Calculated properties

Crystal  Symmetry  Method  Remark  Net magnetic moment [μB per formula unit]
BaBeCl₄  C2/m, No. 12  r2SCAN+rVV10  -  0.00
Sc₄HfNbCo₆  I4/mmm, No. 139  vdW-DF2  another spin order may be lower  3.23
TlBi₂F₇  P2₁/c, No. 14  r²SCAN  -  0.00
tetragonal La₂CoO₄  I4/mmm, No. 139  PBE  doubtful; other calculations of this phase find no net moment  2.11
Cd₃SF₄  R-3m, No. 166  r2SCAN+rVV10  -  0.00
cubic BaTiO3  Pm-3m  r²SCAN  -  0.00
Y₂B₃C₂  Cmmm, No. 65  r²SCAN  -  0.00
TlFeSe₂  Fdd2, No. 43  r2SCAN+rVV10  -  0.00